DFT results

Ba₂FNbO₉P₂ in No. 4 / r2SCAN meta-GGA / optical dielectric constant: 2.94 / ionic permittivity: 6.76 / optical refractive index: 1.71 / birefringence Δn: 0.036 / reflectance in the transparent region below the gap: 0.069 / electronic dipole polarizability: 21.6 Å³ per formula unit
barium zinc niobium oxide in No. 164, T/K = 600 / r2SCAN meta-GGA / ω at 50% κph accumulation (100 nm grains): 85 1/cm / ω at 90% κph accumulation (100 nm grains): 346 1/cm
Bi₂SSe₂ in No. 160, excess electron self-trapped as a small polaron / r2SCAN+rVV10 (remark: no self-trapped carrier was found) / EST: 0.00 eV
AlFe₂Ti in No. 123, cadmium-for-aluminum substitution, doped with 12.5% cadmium / DFT (PBEsol) / DOS near EF (about ±0.4 eV): 0.947 states/eV per atom / total spin magnetic moment of the cell: 6.715 μ_B / max. atomic spin moment ms: 0.655 μ_B
VCo3 in Pm-3m / r2SCAN meta-GGA (remark: without LO-TO splitting) / highest optical phonon frequency at Γ: 290 1/cm
CuGaSSe in No. 24, selenium vacancy defect / r2SCAN with HSE06 band edges / ε(+2/0) − Ev: 0.20 eV / Ec − ε(+2/0): 1.55 eV
Li2HPO3·H2O in P21/c, H vacancy, site 4e at 0.08 0.74 0.25 / r2SCAN+rVV10 with HSE06 band edges / ε(+1/0) − Ev: 1.00 eV / Ec − ε(+1/0): 6.91 eV / ε(0/−1) − Ev: 2.25 eV / Ec − ε(0/−1): 5.67 eV
CCr₃P in No. 63 / r2SCAN meta-GGA / elastic modulus c11: 207 GPa / elastic modulus c12: 84.0 GPa / elastic modulus c13: 61.4 GPa / elastic modulus c22: 240 GPa / elastic modulus c23: 74.7 GPa / elastic modulus c33: 368 GPa
Fe₃Ni in No. 139 / r2SCAN meta-GGA / bare intraband plasma frequency ħω_p: 6.78 eV / lowest bulk plasmon energy: 12.04 eV / localized surface plasmon resonance quality factor −ε1/ε2 at 633 nm: 0.30 / solar absorptance at zero transmittance: 34 % / VLT (10 nm film): 21 % / spectral width of the hyperbolic regime: 0.00 eV
As₄Ga₂SiZn in No. 121 / r2SCAN meta-GGA / largest phonon frequency in the Brillouin zone: 399 1/cm / ωLO,max at Γ: 392 1/cm / average phonon wavenumber: 198 1/cm / TD derived from the average phonon frequency: 381 K / maximum phonon gap width Δω_max: 96 1/cm / ZPVE: 36.9 meV per atom
AsCrTe in No. 198 / r2SCAN meta-GGA / electron occupation of the 5s subshell per tellurium atom: 1.8 / occupied Te 5s band center relative to the valence band maximum: -11.24 eV / electron occupation of the 5p subshell per tellurium atom: 4.2 / occupied Te 5p band center relative to the valence band maximum: -2.95 eV
O₄PdV in No. 109 / r2SCAN meta-GGA / average on-site IFC (Pd): 536 N/m / average on-site IFC (V): 260 N/m / average on-site IFC (O): 222 N/m